DFT results

## Ca5Pt2Au2 [Cmce]
DFT-r2SCAN results
⟨V_Bader⟩(Ca): 14.4 Å3
⟨V_Bader⟩(Pt): 35.8 Å3
⟨V_Bader⟩(Au): 41.0 Å3

## KMoO₂F₃ [Imma, #74]
DFT-r2SCAN results
⟨V_Bader⟩(K): 21.9 Å3
⟨V_Bader⟩(Mo): 8.9 Å3
⟨V_Bader⟩(O): 17.9 Å3
⟨V_Bader⟩(F): 15.0 Å3

## La₃Cu₂Sn₄ [C2/m, #12]
DFT-r2SCAN results
⟨V_Bader⟩(La): 24.4 Å3
⟨V_Bader⟩(Cu): 18.0 Å3
⟨V_Bader⟩(Sn): 31.1 Å3

## Nb₁₂PtIn₃ [Pmmm, #47]
DFT-r2SCAN results
⟨V_Bader⟩(Nb): 17.3 Å3
⟨V_Bader⟩(Pt): 23.4 Å3
⟨V_Bader⟩(In): 20.6 Å3

## BaLa₂Ge₂S₈ [Cc, #9]
r2SCAN+rVV10 results
⟨V_Bader⟩(Ba): 27.2 Å3
⟨V_Bader⟩(La): 21.3 Å3
⟨V_Bader⟩(Ge): 12.2 Å3
⟨V_Bader⟩(S): 30.0 Å3

## FeNi₂ [Immm, #71]
DFT-r2SCAN results
⟨V_Bader⟩(Fe): 10.4 Å3
⟨V_Bader⟩(Ni): 11.2 Å3

## MgIr6Ga5 [Cmmm]
DFT-r2SCAN results
⟨V_Bader⟩(Mg): 4.6 Å3
⟨V_Bader⟩(Ir): 18.8 Å3
⟨V_Bader⟩(Ga): 9.8 Å3

## Mg2MnAu8 [C2/m]
DFT-r2SCAN results
⟨V_Bader⟩(Mg): 5.5 Å3
⟨V_Bader⟩(Mn): 11.2 Å3
⟨V_Bader⟩(Au): 20.9 Å3